Calculations on RuAsSe [P21/c] with r2SCAN meta-GGA yield an E_form of -0.48 eV/atom.
Calculations on MoBaTl2Cl8 [P2/m] with HSE06 hybrid DFT yield a maximum absolute site-projected moment within Mo spheres of 1.39 μ_B.
With r2SCAN meta-GGA, we obtain for C substituting for Si at the C49-TiSi2(021)/Si(110) interface (areal density 0.6 × 10¹⁴ cm⁻²) (remark: the contact is strongly strained; an idealized interface; this method failed its lab check) a dopant segregation energy (interface minus Si bulk) of -0.87 eV and an E_interface − E_bulk(C49-TiSi2) of the dopant of -1.48 eV.
Calculations on Y2RhAs2 [P63/mmc] with r2SCAN meta-GGA yield a cell volume per atom of 21.9 Å^3/atom.
With r2SCAN+rVV10, we obtain for PbTl4Te3 [I4/mcm] an electron effective mass of 0.11 mₑ.
With DFT (PBEsol), we obtain for SnY4Te4 [C2/m] (-1.5% biaxial strain parallel to (100)) a cell volume per atom of 30.6 Å^3/atom.
With r2SCAN meta-GGA, we obtain for Cu9Ni2La3 [Immm] a Bader volume averaged over La sites of 20.8 Å^3, a Bader volume averaged over Ni sites of 14.3 Å^3 and a Bader volume averaged over Cu sites of 15.5 Å^3.
Calculations on SrGa2O4 (strontium gallate) [P21/c] with r2SCAN meta-GGA yield a max. polar LO freq. of 804 cm⁻¹.
With r2SCAN+U, we obtain for TiMnGeO6 [P42nm] an on-site magnetic moment m_Mn of 2.60 μ_B.
Calculations on In2S2Te [R3m] with r2SCAN+D3(BJ) yield an electronic DOS in a window of about ±0.2 eV centered on the Fermi energy of 0.231 states/eV per atom.
With r2SCAN meta-GGA, we obtain for SnPd6Hf [P4/mmm] an interband ε_2 at 3 eV of 14 and an interband ε_2 at 5 eV of 7.8.
Calculations on RbNpS2 [P63/mmc] with r2SCAN+rVV10 yield an electron effective mass of 0.48 mₑ.
With r2SCAN+U, we obtain for the neutral O vacancy (VO) in KCr(SO4)2 (chromium potassium sulfate) [P-3] (Wyckoff position 2d (1/3, 2/3, 0.11), O-rich conditions) a change in total magnetic moment of 0.0 μ_B.
Calculations on ordered Ba0.5Ca2.5As2 [C2/m] with r2SCAN+rVV10 yield a rigidity modulus of 17.3 GPa, a Young modulus of 44.1 GPa, a lateral contraction ratio ν of 0.27, a density of 3.45 g/cm3, a bulk modulus (K) of 23.3 GPa and a universal anisotropy index A^U of 5.0.
Calculations on electrons in BaS4O13 [C2/c] with HSE06 with spin–orbit coupling yield a thermopower S with 1e+18 carriers/cm³ at 300 K of -459 μV/K, a thermopower S with 1e+19 carriers/cm³ at 300 K of -265 μV/K and a thermopower S with 1e+20 carriers/cm³ at 300 K of -101 μV/K.
With r2SCAN+rVV10, we obtain for tetragonal AlGaAs2(001) [zincblende (100)]/cubic gallium arsenide (100), lattice match 2 a shortest interfacial contact distance of 2.45 Å and an interface dipole of 0.07 eV.
Calculations on AlSn3Cu2 [Fmm2] with DFT-LDA yield an electronic DOS in a window of about ±0.2 eV centered on the Fermi energy of 0.351 states/eV per atom.
Calculations on ordered LaNi2As0.5P1.5 [P-4m2] with r2SCAN meta-GGA yield a Bader volume averaged over La sites of 19.3 Å^3, a Bader volume averaged over Ni sites of 12.3 Å^3, a Bader volume averaged over As sites of 16.9 Å^3 and a Bader volume averaged over P sites of 17.7 Å^3.
With the RPA on formation and cohesion (on r2SCAN's orbitals), we obtain for stannite copper cadmium germanium selenide a RPA cohesive energy of 3.04 eV/atom and a RPA formation energy of -0.43 eV/atom.
With r2SCAN+rVV10, we obtain for the (11-21) surface of RaNbO3 [P63/mmc] an E_surf of 1.38 J/m².
Calculations on Ir2RhFe [P4/mmm] with r2SCAN meta-GGA yield a free-carrier plasma frequency of 5.54 eV, a v_F,rms of 4.31 ×10⁵ m/s, a ρ_0λ product of 7.66 ×10⁻¹⁶ Ω m², a min. plasma freq. of 4.28 eV, a highest plasma frequency ω_p in any direction of 6.08 eV and a product of bulk resistivity and mean free path (ρ_0λ) along the optimal axis of 6.61 ×10⁻¹⁶ Ω m².
Calculations on WSc2O6 [P2/c] with r2SCAN+U yield a cell volume per atom of 10.9 Å^3/atom.
With r2SCAN meta-GGA, we obtain for Cr3GeN [Cmcm] a shortest Cr–N distance of 2.00 Å and a shortest Cr–Ge distance of 2.59 Å.
With r2SCAN+U, we obtain for NiHo2B4O10 [P21/c] a B_0 of 215 GPa.